Pt6B [C2/c, monoclinic] by r²SCAN -> bulk modulus 248 GPa
Sr2Ir3PtGa4 [P-4m2, tetragonal] by r²SCAN -> bulk modulus 123 GPa
NaAg2AsS4 [I-42m] by r²SCAN -> bulk modulus 42 GPa
MoSBr [F-43m] by r²SCAN -> bulk modulus 58 GPa
SrAg2F8 [I-4, tetragonal] by r²SCAN -> bulk modulus 33 GPa
YRuAl5 [P4/mmm] by r²SCAN -> bulk modulus 101 GPa
SrAg2Cu [R3m, rhombohedral] by GGA-PBEsol -> bulk modulus 50 GPa
TlNO3-III [Pnma, orthorhombic] by r²SCAN -> bulk modulus 29 GPa; vs lab value: bulk modulus = 23.5 GPa
Au4Cd3Zn [P4/mmm] by r²SCAN -> bulk modulus 111 GPa
CoInSn [P4/mbm, tetragonal], 1/1 SL by r²SCAN -> bulk modulus 98 GPa
Os2Si [C2/m, monoclinic] by r²SCAN -> bulk modulus 336 GPa
FeAlO3 [Pna21] by r2SCAN+U -> bulk modulus 200 GPa
CaPtSi [Pnma, orthorhombic] by r²SCAN -> bulk modulus 110 GPa
MgInAlSnSb4 [I-4] by r²SCAN -> bulk modulus 45 GPa
Sr2MgSb2 [Cmc21, orthorhombic] by r2SCAN+rVV10 -> bulk modulus 35 GPa
LaPt2CuAl [I-4m2] by r²SCAN -> bulk modulus 125 GPa
LuNi2B2C [I4/mmm] by HSEsol -> bulk modulus 212 GPa
V2Ru3Pt3 [Pmmm] by r²SCAN -> bulk modulus 296 GPa
ordered Sb2Se1.5S1.5 [P21/m, monoclinic] by r2SCAN+rVV10 -> bulk modulus 27 GPa
La5Sb3 [P63/mcm, hexagonal] by r²SCAN -> bulk modulus 55 GPa
Zr3CoNiPdAl3 [P-6, hexagonal] by r²SCAN -> bulk modulus 145 GPa
Ba3In3Ga2 [P63/mmc, hexagonal] by r²SCAN -> bulk modulus 35 GPa
SrMn2F6 [C2/m, monoclinic] by r2SCAN+U -> bulk modulus 52 GPa
Cu2CdSiSe2Te2 [C2, monoclinic] by r²SCAN -> bulk modulus 60 GPa